DFT results

formula  symmetry  case  functional  specific surface energy [J m⁻²]
HfNiZn5  P4/mmm  (001) surface, ending in half a plane of Ni over 2 Zn  r²SCAN  1.51